- EuInAlGe2 (P3m1): PBEsol near-E_F spin polarization 80.16 %, highest spin magnetic moment among all atomic sites 6.756 Bohr magnetons
- hexagonal Ti3Sn, substitutional Mn on the Sn site (Mn_Sn), doped with 16.7% manganese: r2SCAN near-E_F spin polarization -0.61 %, total magnetic moment per cell 3.514 Bohr magnetons, highest spin magnetic moment among all atomic sites 3.869 Bohr magnetons
- cubic Mn2CoSn (F-43m, cubic), under biaxial strain of -2% in the (111) plane: SCAN (remark: doubtful: the run may have ended in a false, metastable or unconverged electronic or spin state) near-E_F spin polarization -20.42 %, highest spin magnetic moment among all atomic sites 3.783 Bohr magnetons
- trigonal W2V2S5Se3 (P3m1, trigonal), neutral vanadium-site vacancy (v_V) (next to 6 S), supercell size: 36 atoms: optB88-vdW (remark: doubtful) near-E_F spin polarization -13.86 %, total magnetic moment per cell 2.545 Bohr magnetons
- tetragonal ZrTiFe2 (110) (P4/mmm, tetragonal), 6.4 Å thick film: PBEsol (remark: doubtful) near-E_F spin polarization -45.59 %
- monoclinic Zr10FeSb5 (C2, monoclinic): HSE12s (remark: doubtful: the cells may be in different spin or electronic states, so their differences needn't come from the stated change) near-E_F spin polarization -6.61 %
- tetragonal NpAu2Ge2 (I4/mmm, tetragonal), +0.75% axial strain in the [100] direction: PBEsol (remark: not the ground state) near-E_F spin polarization 85.04 %, highest spin magnetic moment among all atomic sites 3.818 Bohr magnetons, energy difference ΔE with respect to the unstrained lattice -0.080 meV atom⁻¹, axial stress under uniaxial loading (tensile positive) 0.471 GPa
- tetragonal Ba2FeO5 (I4mm, tetragonal), ↑↑ spin arrangement: PBEsol near-E_F spin polarization 60.53 %, highest spin magnetic moment among all atomic sites 1.557 Bohr magnetons
- tetragonal Nd2MnO4 (I4/mmm, tetragonal), fixed Nd2CuO4 cell: PBEsol near-E_F spin polarization 69.35 %